Within MACE-MPA-0 (machine-learned potential), orthorhombic SnTiAs$_{2}$Te$_{2}$ (space group Imm2) is found to have a conventional cell volume of 300.9 Å³, a number of atoms in the cell of 12 and a volume per atom of 25.08 Å³. Within PBEsol, tetragonal MoSrO$_{4}$ is found to have a conventional cell volume (Z = 4) of 345.8 Å³. Within HSE06, tetragonal Al$_{2}$SiTe (space group I$\bar{4}$2d) is found to have a conventional cell volume of 421.6 Å³ and a number of formula units Z of 4. Within r²SCAN+D3(BJ)-ATM, rhombohedral LaAsO$_{3}$ (space group R3m) is found to have a conventional cell volume (hexagonal axes) of 295.5 Å³, a number of formula units Z of 3 and a volume per atom of 19.70 Å³. cubic Zn$_{8}$PdNi$_{3}$ (space group Pm$\bar{3}$m) was studied in MACE-MPA-0 (machine-learned potential), where its conventional cell volume equals 192.6 Å³ and its number of formula units Z equals 1. rhombohedral ZnCd$_{4}$SeTe$_{4}$ (space group R3m) was studied in r²SCANh, where its conventional cell volume (hexagonal axes) equals 972.3 Å³ and its number of formula units Z equals 3. monoclinic Mn$_{2}$CuAsSe$_{4}$ (space group Cm) was studied in PBEsol, where its conventional cell volume (16 atoms) equals 360.0 Å³. tetragonal Hg$_{3}$BeTe$_{4}$ (space group P$\bar{4}$m2) was studied in r2SCAN, where its conventional cell volume equals 255.4 Å³ and its number of atoms in the cell equals 8.